First-principles data

r2SCAN+rVV10 run on Au2Zn3 in No. 63 finished: unit cell volume = 301.8 Å³, number of atoms in the cell = 20
r2SCAN+U run on Co3Cu3O12Te2 in No. 199 finished: unit cell volume = 882.4 Å³, number of atoms in the cell = 80
r2SCAN run on BP2Sc4 in No. 139 finished: unit cell volume = 262.6 Å³, number of formula units Z = 2
PET-OMat-S (machine-learned potential) run on ordered W0.5Mo0.5 in No. 67 finished: unit cell volume = 127.9 Å³, number of atoms in the cell = 8, volume per atom = 15.99 Å³
r2SCAN+rVV10 run on AlCuHgTe3 in No. 21 finished: unit cell volume = 705.6 Å³, number of atoms in the cell = 24, volume per atom = 29.40 Å³
HSE06 run on O6RbW2 in No. 65 finished: unit cell volume = 265.5 Å³, number of formula units Z = 2, volume per atom = 14.75 Å³
r2SCAN run on B6CrY2 in No. 55 finished: unit cell volume (36 atoms) = 383.0 Å³
PBEsol run on Sr3BPO3 in P63/mmc finished: unit cell volume = 298.1 Å³, number of formula units Z = 2, volume per atom = 18.63 Å³
r2SCAN+rVV10 run on Zr4Ru3Rh in Amm2 finished: unit cell volume = 281.1 Å³, number of atoms in the cell = 16, volume per atom = 17.57 Å³
PET-MAD-S 1.6 (machine-learned potential) run on Ta6CuP2 in P-62m finished: unit cell volume = 142.3 Å³, number of formula units Z = 1
CHGNet 0.3.0 (machine-learned potential) run on cuprous chromite (CuCrO2) in No. 12 (remark: doubtful) finished: unit cell volume = 91.90 Å³, number of atoms in the cell = 8, volume per atom = 11.49 Å³
rVV10 run on C10F4N4S4 in P21/c finished: unit cell volume = 614.1 Å³, number of formula units Z = 2